First-principles data

Task: estimate the HSE result for amorphous Si73Sc27 oxide (remark: a learned potential made the glass).
Answer: calculated gap with tail states 5.552 eV

Q: What does GFN1-xTB (tight binding) give for ScBi2Se4 (scandium bismuth selenide) (R-3m) (remark: doubtful: it relaxed to a cell whose proportions differ from the given one's by over 8%)?
A: The lowest optical phonon at the zone centre (negative if imaginary) is 32.95 cm⁻¹.